Compound  Method  Result
AlSb(110) [F-43m]/RbTmO2(10-14) [R-3m] interface  r2SCAN+rVV10  work of separation 0.679 J/m²; shortest distance across 1.76 Å; interface dipole 2.41 eV
SrTe(100) [Fm-3m]/Ag2BaSnSe4(001) [I222] interface  r2SCAN+rVV10  work of separation 0.346 J/m²; shortest distance across 2.87 Å; interface dipole -0.556 eV
As2Te3(001) [C2/m]/BaCu2Se2(101) [Pnma] interface  r2SCAN+rVV10  work of separation 0.65 J/m²; shortest distance across 2.33 Å; interface dipole -0.08 eV
Fm-3m Co2MnGa(100) on C2/m CuAl(001)  r2SCAN+rVV10  work of separation 4.75 J/m²; shortest distance across 2.32 Å; contact potential 0.37 eV